First-principles data

Within r²SCAN+rVV10, orthorhombic Nd3GeTe2 (Fddd) is found to have a volume of the unit cell (96 atoms) of 2943 Å³ and a volume per atom of 30.66 Å³. tetragonal Cu3CrAs2 (P-4m2) was studied in PET-OMat-S (machine-learned potential), where its volume of the unit cell equals 86.98 Å³ and its number of atoms in the cell equals 6. tetragonal InBiO2S (P4mm) was studied in DFT-LDA, where its volume of the unit cell (5 atoms) equals 89.66 Å³. Within r²SCAN+U, triclinic Fe3Mg7O10 (P-1) is found to have a volume of the unit cell (20 atoms) of 192.2 Å³ and a volume per atom of 9.610 Å³. Within r2SCAN meta-GGA, monoclinic Al3Ga4ScN8 (Pm) is found to have a volume of the unit cell (16 atoms) of 182.5 Å³. monoclinic SbPSSe2 (Cm) was studied in rVV10, where its volume of the unit cell equals 515.0 Å³, its number of atoms in the cell equals 20 and its volume per atom equals 25.75 Å³. Within GGA-PBEsol, triclinic Y2Se2S (P-1) is found to have a volume of the unit cell of 267.9 Å³ and a number of formula units Z of 2. trigonal HgCdSTe (P3m1) was studied in GGA-PBE, where its volume of the unit cell (4 atoms) equals 126.3 Å³.